compound; space group; case; method; result
W4STe7; Cm, no. 8; neutral antisite Te on the W sublattice (Te_W) (site 3 of 4), 24-atom cell; r²SCAN+rVV10; calculated energy of the lowest unoccupied state relative to the highest occupied state 0.000 eV
Ga5O7(OH); P63mc; -; r2SCAN; "Kurtz–Perry effective second-harmonic generation coefficient d_KP 0.26 pm/V; maximum SHG coefficient d for parallel pump and harmonic polarizations 0.61 pm/V; Miller coefficient 0.012 pm/V"
BaMg4Ga; Pmma, no. 51; -; r2SCAN; "L* value 85; a* coordinate in CIELAB color space -1; CIE 1976 b* coordinate -3; chroma C* 3"
Li4CuAgSb2; P-4m2, no. 115; temperature: 300; Boltzmann equation in the hybrid HSE06; "HSE06-BTE ⟨κ_l⟩ at 300 K 1.75 W/m·K; lattice contribution to the thermal conductivity at 300 K, minimized over direction (Boltzmann equation, HSE06 hybrid functional) 1.73 W/m·K; ratio of κ_L along the most conductive direction to that along the least conductive at 300 K (Boltzmann transport, HSE06) 1.02; mean relative phonon linewidth at 300 K (HSE06) 6.3 %; κ_C/(κ_P + κ_C) at 300 K (phonon BTE, HSE06) 14.52 %"
Mo2NCl7; P-1, no. 2; -; r²SCAN+U+rVV10; "electron effective mass at 19° from the normal to the ac plane 3.0 m_e; m_e* at 19° from c 15 m_e; electron effective mass at 17° from the normal to the bc plane 50 m_e"
Ru2PtAl3; Cmmm, no. 65; at 4.5 GPa; PBEsol; lowest optical phonon frequency at Γ (imaginary shown as negative) 116.1 cm^-1
Au(111) on an YPO4(100) (zircon type) substrate; -; -; r²SCAN+rVV10 with HSE06 band edges; Schottky barrier height for electrons 4.15 eV
BiGaTe; Pm, no. 6; at 600 K; r²SCAN+rVV10; "lattice thermal conductivity along the a axis within a single 100 nm grain 0.70 W/m·K; intragranular κ_lat along the b axis (grain size 100 nm) 1.8 W/m·K; lattice thermal conductivity along the c axis within a single 100 nm grain 0.30 W/m·K"